Simulation summary

SrAg<sub>2</sub>F<sub>6</sub> (P2<sub>1</sub>/m, No. 11) / r²SCAN / elastic stiffness constant C<sub>44</sub> 20.3 GPa / elastic stiffness constant C<sub>55</sub> 22.4 GPa / elastic stiffness constant C<sub>66</sub> 26.0 GPa / elastic stiffness constant C<sub>15</sub> 2.0 GPa / elastic stiffness constant C<sub>25</sub> -4.3 GPa / elastic stiffness constant C<sub>35</sub> -3.0 GPa
RhCu2Al (I4/mmm) / GGA-PBEsol / mean density of states in a window of roughly ±0.2 eV centred on E<sub>F</sub> 0.491 states/eV per atom / mean Fermi velocity ⟨v<sub>F</sub>⟩ 5.636 10⁵ m/s / polycrystalline shear modulus in the Voigt-Reuss-Hill approximation 46.42 GPa / Hill Young's modulus E<sub>H</sub> 128.2 GPa / second-order elastic constant C<sub>11</sub> 207.9 GPa / second-order elastic constant C<sub>12</sub> 188.8 GPa
ordered Ba<sub>0.5</sub>Ca<sub>0.5</sub>AuAl (P-3m1, No. 164) / r²SCAN / average Bader volume per Ba atom 29.6 Å³ / average Bader volume per Ca atom 12.9 Å³ / average Bader volume per Au atom 37.7 Å³ / average Bader volume per Al atom 16.9 Å³
Cu<sub>2</sub>Mg<sub>11</sub>O<sub>13</sub> (C2/m, No. 12) / r²SCAN / m<sub>e</sub>* 4.00 m_e
BaTiIr (P4/nmm) / r²SCAN / reflectance at a wavelength of 450 nm 38 % / reflectance at a wavelength of 550 nm 39 % / reflectance at a wavelength of 633 nm 45 % / reflectance at a wavelength of 650 nm 46 %
TlCrP<sub>2</sub>S<sub>7</sub> (C2, No. 5) / r²SCAN / m* of holes at 12° from the normal to (001) 2.6 m_e / hole effective mass along the b axis 4.0 m_e / m* of holes at 12° from the a-axis 7.5 m_e
CsPt(HF2)F4 (C2) / r²SCAN / hole effective mass m<sub>h</sub>* at 20° from [001] 11 m_e / effective mass of holes in a direction inclined at 9° to [101] 19 m_e / hole effective mass along the b axis 27 m_e
Gd<sub>3</sub>Sb<sub>5</sub>O<sub>12</sub> (I-43m, No. 217) / r2SCAN shifted to the HSE06 gap / long-wavelength refractive index 2.13 / ion-clamped dielectric constant 4.53 / n at 589 nm 2.20 / constringence 21 / lowest photon energy with direct absorption coefficient α<sub>dir</sub> ≥ 1 μm⁻¹ 4.27 eV / calculated absorption onset relative to the band gap 0.02 eV
SrI<sub>2</sub> (Pnma, No. 62) / r2SCAN+rVV10 / compression modulus 19 GPa
Zn<sub>3</sub>Ga<sub>2</sub>Al<sub>2</sub> (P-1, No. 2) / r²SCAN / modulus of rigidity 17.3 GPa / elastic modulus (E) 47.9 GPa / transverse contraction ratio 0.39 / density 5.47 g cm⁻³ / incompressibility K 69.7 GPa / A^U 9.8
Cs<sub>2</sub>CaZn<sub>2</sub>S<sub>4</sub> (C2/m, No. 12), +1% uniaxial strain parallel to [010] / DFT-LDA / calculated band gap 2.2 eV
zinc-blende Sn<sub>0.5</sub>Ge<sub>0.5</sub> (211) / RPBE / γ<sub>surf</sub> 0.6 J m⁻²